Formula	Space group	Functional	Result
LuPrSe₃	#63	DFT (LDA)	unit cell volume 493.4 Å³; number of formula units Z 4; volume per atom 24.67 Å³
Ta₂SrO₆	#162	DFT-HSE06	unit cell volume 130.6 Å³; number of formula units Z 1